First-principles data

Cd2P2Se6 (cadmium phosphorus triselenide) (R-3) was studied in r²SCAN+rVV10, where its unit cell volume (hexagonal axes) equals 744.3 Å³ and its number of atoms in the cell equals 30.
Ba2ClN (R-3m) was studied in LAK, where its cell volume (hexagonal axes, 12 atoms) equals 341.4 Å³ and its volume per atom equals 28.45 Å³.
Nb3O8Tl (Immm) was studied in r2SCAN, where its conventional cell volume equals 752.6 Å³ and its number of atoms in the cell equals 48.
Within PBEsol, antiperovskite Sr3PbO (Pm-3m) is found to have a cell volume of 134.5 Å³ and a number of formula units Z of 1.
Within GFN1-xTB (tight binding), Pb4STe2Se (I4/mmm) is found to have a unit cell volume of 878.6 Å³, a number of atoms in the cell of 32 and a volume per atom of 27.45 Å³.
Within r²SCAN+rVV10, I6PoRb2 (I4/m) is found to have a conventional cell volume (Z = 2) of 786.8 Å³ and a volume per atom of 43.71 Å³.
Ti2V3Ir (R-3m) was studied in PET-MAD-S 1.6 (machine-learned potential), where its unit-cell volume (hexagonal axes) equals 271.2 Å³ and its number of atoms in the cell equals 18.
Co2CuFe2Ni7 (P-4m2) was studied in MACE-MPA-0 (machine-learned potential), where its unit cell volume (12 atoms) equals 134.3 Å³.
C3Ge3Si2 (Fmm2) was studied in HSE06, where its cell volume equals 425.6 Å³ and its number of atoms in the cell equals 32.
cubic potassium silicofluoride was studied in PBE+D3, where its volume of the unit cell (36 atoms) equals 538.9 Å³.
Within vdW-DF-cx, ScClI2 (C2/m) is found to have a unit cell volume (Z = 4) of 563.8 Å³.
Within PET-OMat-S (machine-learned potential), 3C-carborundum (F-43m) is found to have a cell volume V (Z = 4) of 83.82 Å³.